{"compound": "rock-salt RbI", "space_group": "Fm-3m, no. 225", "method": "HSE06 hybrid DFT", "formation energy [eV per atom]": -1.6, "experiment": "formation enthalpy = -334 kJ/mol (cubic, 298 K)"}
{"compound": "Sn2RhIrMg4", "space_group": "P-6m2, no. 187", "system": "Ni replacing Rh, site fraction 1/4", "method": "OFR2", "N(E) within ~0.4 eV of E_F [states/eV per atom]": 0.336}
{"compound": "Zr2SSe2Te", "space_group": "P3m1", "method": "HSE06+D3(BJ)", "formation energy [eV per atom]": -1.5}
{"compound": "CaSeHI", "space_group": "P63mc, no. 186", "method": "r2SCAN+rVV10", "nearest-neighbour H–Se distance [angstrom]": 1.46, "nearest-neighbour Ca–Se distance [angstrom]": 2.90, "nearest-neighbour Ca–I distance [angstrom]": 3.21}
{"compound": "Hf2CBi(11-20) surface", "space_group": "P63/mmc, no. 194", "system": "thickness t = 6.8 Å", "method": "HSE06 hybrid DFT", "workfunction [eV]": 4.0}
{"compound": "ZnTe/Hg0.0625Zn0.875Mg0.0625Te heterojunction, coherently strained to (001)-oriented ZnTe", "method": "HSE06+SOC", "conduction band discontinuity ΔE_c (positive if higher in Hg0.0625Zn0.875Mg0.0625Te) [eV]": -0.159, "valence band discontinuity ΔE_v (positive if higher in ZnTe) [eV]": -0.0267, "calculated band gap E_g of ZnTe [eV]": 1.99, "calculated band gap E_g of Hg0.0625Zn0.875Mg0.0625Te [eV]": 1.80}
{"compound": "alpha-Al2O3", "space_group": "R-3c", "system": "F on O's site next to a vacancy of Al", "method": "r2SCAN meta-GGA", "remark": "the host may rearrange around F_O–v_Al(+2); the host may rearrange around v_Al(+1); v_Al can rearrange into a lower defect", "pairing energy for F_{O}⁺ + Va_{Al}⁺ -> (F_{O}–Va_{Al})²⁺ (energy cost of separating the pair) [eV]": 0.70}
{"compound": "γ-FeO2H", "space_group": "Cmcm, no. 63", "method": "r2SCAN+U", "nearest-neighbour O–H distance [angstrom]": 1.21, "nearest-neighbour Fe–O distance [angstrom]": 1.98}